DFT results

| compound | symmetry | theory | result |
|---|---|---|---|
| Pt$_4$Rh$_4$Cr | #139 | r²SCAN | distance to the convex hull 4 meV per atom; atomization energy per atom 5.49 eV atom⁻¹; DOS at E$_F$ 1.06 per eV per atom; unrenormalised electronic heat capacity coefficient 22.59 mJ/(mol K²); calculated density 16.03 g/cm3; formation energy per atom including spin-orbit coupling -0.152 eV atom⁻¹ |
| Ti$_2$GaNi$_4$Li$_5$O$_{12}$ | #5 | harmonic phonons (r²SCAN, with PBEsol+U's Born charges) | r2SCAN vibrational entropy at 298 K 401 J/(mol K); lattice specific heat at 298 K in the harmonic approximation (r2SCAN) 461 J/(mol K); maximum Γ-point phonon frequency ω$_{max}$ (r²SCAN, no non-analytic term correction) 665 cm^-1; r²SCAN minimum phonon frequency (negative if imaginary, otherwise set to 0) 0 cm^-1; lowest zone-center optical phonon frequency from r2SCAN (imaginary modes shown as negative) 104 cm^-1; average phonon frequency (r2SCAN) 359 cm^-1 |